Computed values

[PBEsol] CdSnCl6 in R-3: volume of the unit cell (hexagonal axes) = 583.2 Å³, number of atoms in the cell = 24
[r2SCAN] AgCu5 in P4/mmm: conventional cell volume (Z = 1) = 74.79 Å³
[PBE] 2H-gallium antimonide: unit cell volume (Z = 2) = 119.7 Å³
[PET-MAD-S 1.6 (machine-learned potential)] chalcopyrite AuInTe2: cell volume V (16 atoms) = 532.4 Å³, volume per atom = 33.28 Å³
[r2SCAN] anti-K2NiF4-type K4OBr2: unit cell volume = 436.9 Å³, number of atoms in the cell = 14, volume per atom = 31.21 Å³
[PBEsol] SrLaNiO4 in Cmcm: cell volume (28 atoms) = 352.6 Å³
[LDA] CdZn3Se2Te2 in Pm: volume of the conventional unit cell = 204.6 Å³, number of formula units Z = 1
[PBEsol] TiHf2NbO8 in Cmmm: unit cell volume (24 atoms) = 283.2 Å³